Formula; Space group; System; Functional; Remark; Result
post-perovskite CoF3Na; -; -; r2SCAN+U; -; "quadrupole coupling size (Co) 94.8 MHz; highest NQR line (Co) 19.2 MHz"
Bi3Np; Pm-3m, cubic; -; DFT (r2SCAN); -; "density 11.85 g/cm³; cohesive energy 3.13 eV/atom; states at Fermi level 0.61 per eV per atom"
Ag3Ba2Bi4Sr; P-4m2, tetragonal; -; r2SCAN+rVV10; -; "plasma frequency 3.68 eV; rms Fermi velocity 10.5 ×10⁵ m/s; resistivity times mean free path 42.8 ×10⁻¹⁶ Ω m²; lowest plasma frequency 0.66 eV; highest plasma frequency 4.48 eV; resistivity times mean free path along best axis 29.2 ×10⁻¹⁶ Ω m²"
WAl5; P6322; neutral W vacancy, W-rich; DFT (r2SCAN); -; "unrelaxed formation energy 3.15 eV; change of net moment 0.0 μB"
BCu2S4Sr; I-42m, tetragonal; -; DFT (r2SCAN); -; "shear modulus 36.6 GPa; Young's modulus 95.0 GPa; Poisson ratio 0.30; density 4.19 g/cm³; hydrostatic bulk modulus 73.6 GPa; universal anisotropy index 0.59"
YRhAu2; P4/mmm; -; DFT (r2SCAN); -; "wavelength (dip in reflectance) 530 nm; reflectance (dip in reflectance) 54 %"
MnNi15V4; P4/mmm, tetragonal; -; DFT (r2SCAN); -; "magnetisation 0.40 T; spin polarisation at Fermi level 85 %"
HfN4TiZn2; P2/m, monoclinic; -; hybrid DFT (HSE06); -; formation energy -0.89 eV/atom
Rb2ZnU2S6; C2/m; -; r2SCAN+rVV10; -; site moments (U) 1.91 μB
Na2Pb3Te6Th; C2/m, monoclinic; -; r2SCAN+rVV10; -; "mean Bader basin volume (Na) 10.2 Å³; mean Bader basin volume (Pb) 27.5 Å³; mean Bader basin volume (Th) 24.4 Å³; mean Bader basin volume (Te) 46.0 Å³"
Ca3ZnO4; P4/mmm; holes; HSE06+SOC; -; "highest power factor over relaxation time (300 K) 38 ×10¹⁰ W/(m K² s); highest power factor over relaxation time (600 K) 63 ×10¹⁰ W/(m K² s); highest power factor over relaxation time (900 K) 76 ×10¹⁰ W/(m K² s)"
alpha′-europium(II) orthosilicate; -; -; DFT (r2SCAN); -; formation energy -3.22 eV/atom
C24H22N8O8Zn; P-1, triclinic; -; r2SCAN+rVV10; -; mean electron effective mass 6.40 m_e
InN3ScY; P2/m, monoclinic; -; MACE-MPA-0 (machine-learned potential); -; formation energy -1.09 eV/atom
CaB2HfO6; R-3c; -; MACE-MPA-0 (machine-learned potential); without LO-TO splitting; highest zone-center phonon frequency 1181 cm-1
LiCu2VSe2S2; P2; -; hybrid DFT (HSE06); -; computed band gap 1.78 eV
Co4Sc5Zr; P4/mmm, tetragonal; -; DFT (r2SCAN); -; shear modulus 53 GPa
orthorhombic samarium orthochromite; -; -; rev-vdW-DF2; 4f moments left out; spin moment of Cr 2.23 μB
Ir2SrZn; R-3m, rhombohedral; -; DFT (r2SCAN); -; formation energy -0.32 eV/atom
GaO6Sc3; R-3, rhombohedral; O monovacancy (VO), Wyckoff position 18f (0.03, 0.21, 0.4); r2SCAN with HSE06 band edges; further charges may be stable; emission width at 300 K (hole capture at charge +1) 0.65 eV
InPdSc4Zn2; R-3m, rhombohedral; -; DFT (r2SCAN); -; "mean Bader charge (Sc) 1.47 e; mean Bader charge (Pd) -2.12 e; mean Bader charge (Zn) -1.16 e; mean Bader charge (In) -1.45 e"
K5AuP2; P63/mmc; -; HSE06+SOC; -; undoped conductivity over relaxation time (900 K) 0.0085 ×10¹⁸ per Ω m s
CrNbO6Ti; Pc, monoclinic; -; r2SCAN+U+rVV10; -; "density 4.99 g/cm³; energy above competing phases 6 meV/atom"
C6HfSi2Ti3; P3m1, trigonal; ε_[11-20] = +2.4%, uniaxial; DFT-PBEsol; -; volume 12.6 Å³/atom